Calculated properties

YFeRhGe2 in I-4m2 was studied in r2SCAN + spin-orbit coupling, where its MAE per unit volume equals 0.077 MJ/m³.
Within DFT (r2SCAN), CuPtS2 in Pmna, no. 53 is found to have a mean Bader effective charge Q_B of Cu of 0.66 e, a mean Bader effective charge Q_B of Pt of 0.26 e and a mean Bader effective charge Q_B of S of -0.46 e.
β-NiUO4 (at 600 K) was studied in r2SCAN+U, where its median mean free path (MFP) of heat-conducting phonons equals 7.9 nm, its median speed of heat-carrying phonons equals 2.7 km s⁻¹ and its median phonon lifetime (heat-carrying modes) equals 2.9 ps.
Ag2CdSiTeS3 in Cm, no. 8 (at 300 K) was studied in DFT (r2SCAN), where its lattice thermal conductivity κ_L of an individual 100 nm crystallite along the a axis equals 0.52 W m⁻¹ K⁻¹, its lattice thermal conductivity along the b axis within a single 100 nm grain equals 0.48 W m⁻¹ K⁻¹ and its lattice thermal conductivity κ_L of an individual 100 nm crystallite along the c axis equals 0.45 W m⁻¹ K⁻¹.
Within DFT (r2SCAN), Ba2Au3Zn4Sn in P-4m2, no. 115 is found to have a first-neighbor distance r(Au–Zn) of 2.65 angstrom, a first-neighbor distance r(Zn–Sn) of 2.75 angstrom and a first-neighbor distance r(Ba–Zn) of 3.52 angstrom.
Within r2SCAN with HSE06 band edges, a nitrogen atom occupying an oxygen lattice site (NO) in AlTaO4 (aluminum tantalate) in Pbcn, no. 60 (site 8d at 0.23 0.19 0.08, in the growth that favours it most) is found to have a formation energy in the +3 charge state with the Fermi level at the valence band maximum of -1.53 eV, a formation energy in the +2 charge state with the Fermi level at the valence band maximum of -0.50 eV, a formation energy in the 0 charge state with the Fermi level at the valence band maximum of 2.34 eV and a formation energy in the -1 charge state with the Fermi level at the valence band maximum of 4.53 eV.
Within DFT (r2SCAN), Rh3ZnGa2 in P-3m1, no. 164 is found to have a number of electrons in occupied 4d states per Rh atom of 8.5, an E_F-referenced center of mass of the occupied Rh 4d partial DOS of -2.65 eV, a number of electrons in occupied 3d states per Zn atom of 10, an E_F-referenced center of mass of the occupied Zn 3d partial DOS of -7.30 eV, a number of electrons in occupied 4s states per Ga atom of 1.1 and an E_F-referenced center of mass of the occupied Ga 4s partial DOS of -7.70 eV.
Within DFT-PBEsol, filled β-cristobalite-type CsTaN2 in Fd-3m is found to have a cell volume per atom of 21.8 Å³/atom.
Within DFT (r2SCAN), Ti6IrGa3 in P2_1/m, no. 11 is found to have a net μ_spin (SOC) of 0.22 μB per formula unit.
Within hybrid DFT (HSE06), the complex formed by an interstitial hydrogen atom and a titanium vacancy (H_i–V_Ti) in rutile titanium dioxide (remark: sensitive to the host's soft mode; shallow levels aren't counted) is found to have a q_min (most negative stable charge) of -3 e.
NbPd in P2/m, no. 10 was studied in DFT-PBEsol, where its ΔH_f equals -0.33 eV atom⁻¹.
Within DFT (r2SCAN), ScZn12 in I4/mmm, no. 139 is found to have a plasma frequency of 5.8 eV, a ⟨v_F²⟩^(1/2) of 1.02 ×10⁶ m/s, an Allen–Dynes logarithmically averaged phonon energy of 13 meV, a λ-weighted rms phonon frequency √⟨ω²⟩ of 16 meV, a λ⟨ω²⟩ of 70 meV² and a phonon energy at which the cumulative electron-phonon coupling λ(ω) reaches half its total of 13 meV.
Within DSH, AlGa3S4Br4 in Cm, no. 8 (on the lattice of AlGa3S4I4) is found to have a calculated bandgap of 4.95 eV.
Within DFT (r2SCAN), Sc4GaSnC2 in P-6m2, no. 187 is found to have an interband imaginary permittivity ε″ at 3 eV of 8.7 and an interband imaginary permittivity ε″ at 5 eV of 7.6.
PrPS in Pnma, no. 62 was studied in DFT (r2SCAN), where its mean Bader effective charge Q_B of Pr equals 1.87 e, its mean Bader effective charge Q_B of P equals -0.57 e and its mean Bader effective charge Q_B of S equals -1.31 e.
Within r2SCAN+rVV10 with dielectric-dependent hybrid r2SCAN band edges, chalcopyrite MgGeP2(001) deposited on cubic CuBr(100) (remark: not checked against measurements) is found to have a barrier height for holes going from MgGeP2 to CuBr of -0.35 eV and a barrier height for electrons going from CuBr to MgGeP2 of -0.76 eV.
Within r2SCAN+U, brownmillerite-type Ca2MnFeO5 is found to have a c-axis hole effective mass of 4.7 m_0, a hole effective mass along a of 6.1 m_0 and a b-axis hole effective mass of 15 m_0.
Within r2SCAN+rVV10, amorphous La–Ta–O (25 at.% La, 10.7 at.% Ta and 64.3 at.% O) (remark: a learned potential made the glass; this method failed its lab check; its conductivities tend to be low) is found to have a thermal conductivity (Allen-Feldman, 600 K) of 0.803 W m⁻¹ K⁻¹.
TaNb2B6 in P6/mmm, no. 191 was studied in DFT (r2SCAN), where its unscreened plasma energy of the conduction electrons equals 8.55 eV, its lowest unscreened intraband plasma energy over electric-field directions equals 8.44 eV, its lowest plasmon frequency equals 23.46 eV, its plasmonic quality factor −ε_1/ε_2 at 633 nm equals 0.71, its solar absorptance of an opaque sample equals 24 % and its visible light transmission (VLT) through a 10 nm film equals 22 %.
Lu2Cl3I3 in P-6, no. 174 (on the lattice of La2Cl3I3) was studied in DFT (r2SCAN), where its lowest ω_opt(Γ) (< 0 if imaginary) equals -48.48 1/cm, its mean electronic dielectric constant ε_∞ equals 4.295, its directionally averaged long-wavelength refractive index equals 2.072 and its birefringence (n_e − n_o) equals 0.102.
Within hybrid DFT (HSE06), a magnesium atom occupying a thulium lattice site (MgTm) in Tm4O4(BO3)Cl in P2_1/c, no. 14 (site 4e at 0.32 0.61 0.78) (remark: further charges may be stable; 4f levels left out) is found to have a (2+/1+) defect level above the top of the valence band of 0.51 eV, a (2+/1+) defect level below the bottom of the conduction band of 6.03 eV, a (1+/1-) defect level above the top of the valence band of 1.16 eV and a (1+/1-) defect level below the bottom of the conduction band of 5.37 eV.
Within r2SCAN+U, Cu2Mg(PO4)2 in P-1, no. 2 is found to have a B_0 of 113 GPa.
Sb on Te's site in ZnTe in F-43m (in the growth that favours it most) was studied in r2SCAN+rVV10 with HSE06 band edges (remark: further charges may be stable), where its energy of defect formation with the Fermi level at the gap centre equals 0.14 eV.
Within r2SCAN+rVV10, C8H8CuN6O4 in P2_1/c, no. 14 is found to have a bandgap pressure coefficient α_P of -65.6 meV/GPa, a calculated hydrostatic deformation potential of the gap (dE_g/dlnV) of 1.11 eV, a calculated V(∂E_g^dir/∂V) of 0.75 eV and a bulk modulus B of 17.0 GPa.
Within r2SCAN+rVV10 with HSE06 band edges, cubic AcH2(110)/rhombohedral RbTbSe2(10-14), lattice match 2 (remark: this method failed a lab check: a barrier's change between two metals on one substrate; 4f levels left out) is found to have a Schottky barrier height for electrons of 0.176 eV and a Schottky barrier height for holes of 2.36 eV.
TbS2 (terbium disulfide) in P2_1/c, no. 14 was studied in r2SCAN + spin-orbit coupling (remark: The undoped crystal's own electrons and holes change the coefficient by 10 μV/K or more up to 10¹⁸ per cm³ at 600 K and up to 10¹⁹ at 900 K, and the second set's often at heavier doping and lower temperature too. Those values hang on the gap, and on giving electrons and holes the same relaxation time. r2SCAN usually makes a gap too narrow. In the DFT code and without spin-orbit coupling, HSE06 gives these bands a gap of 1.06 eV), where its Seebeck coefficient α at 600 K without doping equals 100 μV/K and its Seebeck coefficient α at 900 K without doping equals 86 μV/K.
Mn2VGa(100) in Fm-3m, no. 225 was studied in DFT (r2SCAN), where its surface energy γ equals 1.77 J/m^2.
ZrW2Fe9 in R-3m was studied in DFT (r2SCAN), where its mean Bader effective charge Q_B of Zr equals 1.65 e, its mean Bader effective charge Q_B of W equals 0.19 e and its mean Bader effective charge Q_B of Fe equals -0.23 e.
Mo2RhB2 in Immm, no. 71 was studied in DFT (r2SCAN), where its B_0 equals 310 GPa.
Within r2SCAN with HSE06 band edges, CaAu5 on Si(001) (remark: this method failed its lab check) is found to have a Schottky barrier height for electrons of 0.37 eV and a Schottky barrier height for holes of 0.75 eV.
Zr3RhIr2 in Immm, no. 71 was studied in DFT (r2SCAN) (remark: metallic, and in good metals electrons carry most of the heat), where its B/G equals 3.27, its longitudinal speed of sound equals 4.81 km s⁻¹, its shear wave velocity equals 2.24 km s⁻¹, its mean sound velocity v_m equals 2.53 km s⁻¹, its characteristic Debye temperature Θ equals 285 K and its theoretical minimum κ_L equals 0.75 W m⁻¹ K⁻¹.
Hf3TiBr10I2 in Cm, no. 8 was studied in DFT (r2SCAN) (remark: doubtful: it includes the strain energy of another functional's geometry), where its ΔH_f equals -1.59 eV atom⁻¹.